Within HSE06 + spin-orbit coupling, holes in Sr2MgMoO6 (space group I4/m) is found to have a S (900 K, doping 1e+18 cm⁻³) of 844 μV K⁻¹, a S (900 K, doping 1e+19 cm⁻³) of 646 μV K⁻¹, a S (900 K, doping 1e+20 cm⁻³) of 448 μV K⁻¹ and a S (900 K, doping 1e+21 cm⁻³) of 251 μV K⁻¹.
Au2AgTe4 (space group I41/a, #88) was studied in r²SCAN+rVV10, where its optical absorption per unit volume of a small spherical particle in water between 400 and 700 nm equals 18 μm²/μm³ and its optical absorption per unit volume of a small spherical particle in water between 700 and 1350 nm equals 4.9 μm²/μm³.
Ba3Au4Zn2Al2 (space group P-3m1) was studied in DFT (r2SCAN), where its lightness (L*) equals 80, its CIELAB a* equals 1, its color parameter b* equals 3 and its CIELAB chroma equals 4.
Within DFT (r2SCAN), RhNi4Ti (space group P6/mmm, #191) is found to have a magnetic Curie temperature of 167 K, a mean-field transition temperature TMF of 232 K, a Curie-Weiss temperature θCW of 232 K and a magnon bandwidth of 653 meV.
Within DFT (r2SCAN), InHfTaO6 (space group P-31c) (at 300 K) is found to have a percentage ratio of third-order to harmonic forces under classical thermal sampling of 14, a 100 × τ_4ph⁻¹/τ_total⁻¹ for heat-carrying modes of 5 and a percentage of lattice thermal conductivity from wave-like tunnelling of 5.
Within DFT (r2SCAN), RuLaO4F (space group C2/m, #12) is found to have a La-site Vzz of -5.04 ×10²¹ V/m², an asymmetry parameter η of the La EFG tensor of 0.30, an absolute value of eQV_zz/h at the lanthanum nucleus of 25.1 MHz, a highest-frequency La NQR line of 5.33 MHz, a Ru-site Vzz of 1.16 ×10²¹ V/m² and an asymmetry parameter η of the Ru EFG tensor of 0.87.
Cd2RaSb2 (space group Pnma, #62) was studied in HSE06+D3, where its magnetic moment per atom equals 0.0 μB per atom.
Within r²SCAN+D4, Ga2CuAuO4 (space group P-6m2, #187) is found to have an E_form of -1.5 eV/atom.
Within DFT (r2SCAN), Pt5Pd2Mg (space group I4/mmm, #139) is found to have an ε′(633 nm) of -19 and an imaginary dielectric function ε2(633 nm) of 29.
MnY2C2 (space group C2/m, #12) was studied in DFT (r2SCAN), where its bulk modulus B equals 102 GPa.
NbO (space group Pm-3m, #221) (+1% uniaxial strain along [111]) was studied in hybrid DFT (HSE06), where its softest optical mode frequency at q = 0 (negative if unstable) equals 135.1 cm⁻¹.
Within DFT (r2SCAN), CuY3SiSe7 (space group P63, #173) (at 600 K) is found to have a lattice thermal conductivity of 0.83 W m-1 K-1, a κ_lat without phonon-isotope scattering of 0.84 W m-1 K-1, a κL at 100 nm grain size of 0.75 W m-1 K-1, a lattice thermal diffusivity of 0.47 mm²/s, a volumetric heat capacity at constant volume of 1.76 MJ/(m³ K) and a heat-capacity-weighted anharmonic phonon linewidth as a percentage of frequency of 6.0.
YPSe4 (space group P-1, #2) was studied in GW (G0W0@r²SCAN), where its computed band-gap energy equals 2.5 eV.
A P-site vacancy (VP) in CuAu-ordered Ga2AsP was studied in DD-RSH-CAM (remark: further charges may be stable), where its (2−/3−) triple acceptor level above the valence band equals 1.85 eV and its (2−/3−) triple acceptor level below the conduction band equals 0.05 eV.
Within DFT (r2SCAN), YCuSe2 (space group C2/m) is found to have a maximum polar-mode LO frequency ωLO of 236 cm⁻¹.
In5Mg2Ca (space group I4/mmm, #139) was studied in DFT (r2SCAN), where its plasma energy ħω_p equals 6.92 eV, its √⟨v_F²⟩ equals 11.0 ×10⁵ m/s, its product of electrical resistivity ρ and carrier mean free path λ equals 11.8 ×10⁻¹⁶ Ω m², its minimum plasma frequency equals 6.02 eV, its ħω_p (max) equals 7.32 eV and its ρ0λ along the best axis equals 10.8 ×10⁻¹⁶ Ω m².